Calculated properties

* HoAgSe2 (space group P212121): r²SCAN (remark: without LO-TO splitting) top zone-centre optical mode 207 cm-1
* RbNa(NH2)2 (space group Pnma): r²SCAN+rVV10 calculated direct band gap 2.60 eV
* YMo2SbO9 (space group C2/c): r²SCAN εs 11
* Sc3Co4P4 (space group Immm): r²SCAN stiffness coefficient c11 300 GPa, stiffness coefficient c12 109 GPa, stiffness coefficient c13 85.9 GPa, stiffness coefficient c22 297 GPa, stiffness coefficient c23 63.5 GPa, stiffness coefficient c33 354 GPa
* Cs2CeP2S7 (space group C2): r²SCAN+rVV10 nearest-neighbour P–S distance 2.01 Å, nearest-neighbour Ce–S distance 2.90 Å, nearest-neighbour Cs–S distance 3.40 Å
* NaAgCl2 (space group P-4m2): GGA-PBEsol min. optical phonon freq. at Γ (imag. as negative) 42.84 cm-1, orientationally averaged electronic relative permittivity εr,∞ 2.951, static refractive index n(0) averaged over directions 1.718, birefringence Δn (ne − no) -0.110
* CsZn2GaSiAs2S2 (space group P3m1), temperature: 300, mass of: Cs, mass: 39.1: Boltzmann equation in PET-MAD, on a structure that the potential relaxed and DFT didn't, with Cs's mass set to 39.1 average κL at 300 K (MLIP, BTE, one element's mass modified) 7.26 W m-1 K-1, phonon thermal conductivity κph in the best heat-conducting direction at 300 K with the mass of one atomic species altered (Boltzmann transport, machine learning interatomic potential) 9.03 W m-1 K-1, lowest directional κL at 300 K from the phonon Boltzmann transport equation using a machine-learning interatomic potential, with one element's mass modified 3.72 W m-1 K-1, lattice thermal conductivity anisotropy ratio κ_max/κ_min at 300 K (BTE, machine-learned potential, one element's mass changed) 2.43, average isotopically pure lattice thermal conductivity at 300 K (BTE, machine-learning potential, atomic mass of one element changed) 7.47 W m-1 K-1, mean relative phonon linewidth at 300 K (BTE, machine-learning potential, one element's mass changed) 1.25 %
* HfZr5C5 (space group C2/m): r²SCAN optical absorption per unit volume of a small spherical particle in water between 400 and 700 nm 17 μm²/μm³, optical absorption per unit volume of a small spherical particle in water between 700 and 1350 nm 5.5 μm²/μm³
* LiNbO3-type zinc metastannate (space group R3c), ε_[0001] = +2.25%, uniaxial: DD-r²SCANH calculated band-gap energy 4.0 eV; vs experimental value: unstrained ZnSnO3 (R3c): band gap 3.4 eV
* Fr2CuAgO4 (space group Amm2), +2% uniaxial strain along [100]: HSE min. optical phonon freq. at Γ (imag. as negative) 38.37 cm-1
* Ca3ScTa3N8 (space group R-3m): r²SCAN calculated direct band gap 0.12 eV, calculated energy gap including spin-orbit interaction 0.10 eV
* Au4Cd2Sn3BiSb2 (space group I-42m): GGA-PBEsol V/N 25 Å³/atom
* SrY2F8 (space group P4/mmm), oxygen dopant on a fluorine site, substituted fraction x = 1/24: r²SCAN net spin magnetization integrated over the cell 1 μ_B, maximum local spin moment 0.897 μ_B
* C14H4N4F6 (space group P-1): r²SCAN+rVV10 fluorine 2p occupation number per atom 5.2, fluorine 2p band centre (filled states only, valence band top at zero) -5.49 eV
* Mn(OH)Br (space group P63mc): r²SCAN+U+rVV10 electron effective mass for density of states calculations 0.36 m_0, conduction band effective density of states Nc at 300 K 5.4e+18 cm^-3, gap to the next-higher conduction band in the same spin channel 1.35 eV, hole effective mass 2.1 m_0, mh* (DOS) 4.8 m_0, Nv at 300 K 2.6e+20 cm^-3
* LiCaAs (space group Pnma): r²SCAN G 37 GPa, Young's modulus of elasticity 87 GPa
* Rb2PaNpSe4 (space group P2/m): r²SCAN+rVV10 rubidium 4p occupation number per atom 6.0, barycentre of the filled part of the Rb 4p band referenced to the Fermi energy -12.61 eV, protactinium 6d occupation number per atom 2.4, protactinium 5f occupation number per atom 1.8, barycentre of the filled part of the Pa 5f band referenced to the Fermi energy -1.04 eV, neptunium 6d occupation number per atom 2.0
* C8H4Cu3N7 (space group C2/c): HSE calculated band-gap energy 3.1 eV
* In2Sb2SeSTe4 (space group P2/m), lattice parameters set to Bi2Sb2SeSTe4 values: r²SCAN+D4 calculated band-gap energy 0.0 eV
* beta-lithium gallate: r²SCAN (remark: signs depend on the cell's orientation) linear electrooptic coefficient r33 (electronic only) -0.41 pm/V, linear electrooptic coefficient r23 (electronic only) 0.14 pm/V, linear electrooptic coefficient r42 (electronic only) 0.14 pm/V, linear electrooptic coefficient r13 (electronic only) -0.02 pm/V, linear electrooptic coefficient r51 (electronic only) -0.02 pm/V
* NpNi4Pt (space group F-43m), (110) face: r²SCAN vacuum work function 3.7 eV
* SrAgAsO4 (space group Cmcm): r²SCAN calculated band-gap energy 1.9 eV
* Mo5O12 (space group Pbcn): r²SCAN+U formation energy from the elements -2.0 eV atom⁻¹
* Rh3In (space group I4/mmm), lattice parameters set to Pd3In values: rev-vdW-DF2 average DOS within approximately ±0.2 eV of the Fermi level 1.183 states/eV per atom, mean Fermi velocity ⟨vF⟩ 1.688 10⁵ m/s